CsNbMoN4 (space group #159) by r²SCAN → calculated bandgap 1.47 eV
Ta4NiH5 (space group #44) by r²SCAN → calculated bandgap 0.00 eV
(H3O)CoF3 (space group #161) by r²SCAN → calculated bandgap 1.98 eV
VPdGa (space group F-43m) by HSE06 → calculated bandgap 0.75 eV
Li2GaAlO4 (space group #10) by HSE06 → calculated bandgap 6.84 eV
Li9SbAs2 (space group #71) by HSE06 → calculated bandgap 1.49 eV
RbInAl2 (space group #5) by HSE06 → calculated bandgap 0.37 eV
Al2Br3Cl3 (space group P31m) by HSE06 → calculated bandgap 5.14 eV
ordered AlP0.5As0.5 (space group #156), +2.4% biaxial strain parallel to (0001) by GW (G0W0 from PBE) → calculated bandgap 2.31 eV
orthorhombic CaSiN2 by r²SCAN → calculated bandgap 4.08 eV [experiment: optical gap 4.16 eV (orthorhombic, approximate value, diffuse reflection spectrum)]
LiCaScN2 (space group P3m1) by r2SCAN+rVV10 → calculated bandgap 2.74 eV
ScInGaN3 (space group #156) by r²SCAN → calculated bandgap 2.11 eV
SrReN3 (space group #161) by HSE06 → calculated bandgap 1.45 eV
SiO2 (space group #141) by revPBE → calculated bandgap 5.47 eV [experiment: SiO2 (phase not stated): band gap 9.0 eV (300 K)]
Be10P2Se7 (space group P3m1) by HSE06 → calculated bandgap 2.18 eV
TiFe2P2 (space group P-3m1) by r²SCAN → calculated bandgap 0.00 eV
RbBiCo2O6 (space group #12) by HSE06 → calculated bandgap 3.24 eV
PdUO4 (space group #139), treated as non-magnetic by r2SCAN+rVV10 → calculated bandgap 0.00 eV
Bi2GeO5 (space group #36) by r²SCAN → calculated bandgap 3.01 eV [experiment: Bi2GeO5 (orthorhombic, Cmc21): optical gap 3.35 eV (powder, nanostructure, from absorption edge near 370 nm, nanosheet microflowers, UV-vis diffuse reflectance)]
scheelite-type NaIO4 by DD-RSH-CAM with spin-orbit coupling → calculated bandgap 6.51 eV
Mg4ScPS4 (space group #65) by an optimally tuned hybrid → calculated bandgap 1.13 eV
CuSiAsS (space group #29) by HSE06 → calculated bandgap 1.64 eV
ZnBeI4 (space group #82) by HSE06 → calculated bandgap 4.31 eV
cubic double perovskite Sr2ZnWO6 by PBE → calculated bandgap 2.94 eV